Task: estimate the SevenNet-l3i5 (machine-learned potential) result for MgLiCuSnS4 in I-4.
Answer: lowest optical phonon at the zone centre (negative if imaginary) 78.48 cm⁻¹

Task: estimate the HSE result for ZrTe (zirconium monotelluride) in P-6m2 (+1.6% equibiaxial strain in (10-10)).
Answer: lowest optical phonon at the zone centre (negative if imaginary) 195.0 cm⁻¹

Q: What does rVV10 give for SnGe3SeTe3 in Pm (-1.5% biaxial strain in the (001) plane, other dimensions held)?
A: The lowest optical phonon at the zone centre (negative if imaginary) is 18.01 cm⁻¹.

Q: What does MACE-MPA-0 (machine-learned potential) give for Hg2Zn4SeTe5 in P3m1?
A: The lowest optical phonon at the zone centre (negative if imaginary) is 19.79 cm⁻¹.

Task: estimate the GGA-PBEsol result for MgCd4S2Se3 in R3m (-3% strain applied along the [0001] axis).
Answer: lowest optical phonon at the zone centre (negative if imaginary) 24.44 cm⁻¹

Q: What does r²SCAN give for MgCd2Zn2O5 in R3m (-2% equibiaxial strain in (10-10))?
A: The lowest optical phonon at the zone centre (negative if imaginary) is 24.98 cm⁻¹.

Task: estimate the GGA-PBEsol result for NbGa in Cmcm (-1.5% equibiaxial strain in (010)).
Answer: lowest optical phonon at the zone centre (negative if imaginary) 90.44 cm⁻¹

Q: What does HSE give for A15 V3Pd?
A: The lowest optical phonon at the zone centre (negative if imaginary) is 83.99 cm⁻¹.

Task: estimate the HSE result for NbMnFeSn in F-43m.
Answer: lowest optical phonon at the zone centre (negative if imaginary) 188.8 cm⁻¹

Q: What does PET-OMAD-S (machine-learned potential) give for ZrGaGe2 in I4/mmm?
A: The lowest optical phonon at the zone centre (negative if imaginary) is 97.48 cm⁻¹.

Task: estimate the SevenNet-0 (machine-learned potential) result for VMnCoPt in Pmmm (remark: doubtful: it relaxed to a cell whose proportions differ from the given one's by over 8%).
Answer: lowest optical phonon at the zone centre (negative if imaginary) -96.87 cm⁻¹

Q: What does HISS give for Nb4Mn in I4/m?
A: The lowest optical phonon at the zone centre (negative if imaginary) is 155.6 cm⁻¹.

Q: What does r²SCAN give for Ba2Br5 in Ibam (-1.5% equibiaxial strain in (001))?
A: The lowest optical phonon at the zone centre (negative if imaginary) is 43.31 cm⁻¹.

Task: estimate the GGA-PBEsol result for HfFe5 in Cmmm.
Answer: lowest optical phonon at the zone centre (negative if imaginary) 122.5 cm⁻¹

Task: estimate the GGA-PBEsol result for Ga2AlPSb2 in P3m1 ((10-10)-plane biaxial strain: +2%, cell clamped out of plane).
Answer: lowest optical phonon at the zone centre (negative if imaginary) 44.95 cm⁻¹

Q: What does MACE-MPA-0 (machine-learned potential) give for CaSn2 in Cmcm?
A: The lowest optical phonon at the zone centre (negative if imaginary) is 26.24 cm⁻¹.